## Fm-3m Au(111) on Ama2 Sr2GeSe4(100)
r2SCAN+rVV10 results
shortest nearest-neighbor distance across the interface: 2.68 Å
interface dipole potential step ΔV: 1.73 eV

## L12 CuAu₃(100)/orthorhombic BaZnF₄(010) stack
r2SCAN+rVV10 results
shortest nearest-neighbor distance across the interface: 2.26 Å
interface dipole potential step ΔV: 0.92 eV

## cubic Cu₃NbS₄(100)/kesterite Cu₂ZnSnS₄(001) stack
r2SCAN+rVV10 results
shortest nearest-neighbor distance across the interface: 2.26 Å

## P63/mmc Mg(0001) on R-3m B6O(01-12), fit 2
r2SCAN+rVV10 results
shortest nearest-neighbor distance across the interface: 1.91 Å
interface dipole potential step ΔV: -0.732 eV

## cubic Cu₃TaS₄(100)/tetragonal LiOH(001) stack
r2SCAN+rVV10 results
shortest nearest-neighbor distance across the interface: 2.18 Å

## I4/mcm Nb5Ge3(211) on Fm-3m CaF2(111)
r2SCAN+rVV10 results
shortest nearest-neighbor distance across the interface: 2.11 Å
interface dipole potential step ΔV: 1.12 eV

## chalcopyrite CuAlTe₂(001)/brownmillerite Ba₂In₂O₅(100) stack
r2SCAN+rVV10 results
shortest nearest-neighbor distance across the interface: 1.71 Å

## cubic LaPd₃(100)/tetragonal LaOBr(001) stack
r2SCAN+rVV10 results
shortest nearest-neighbor distance across the interface: 2.73 Å
interface dipole potential step ΔV: 0.682 eV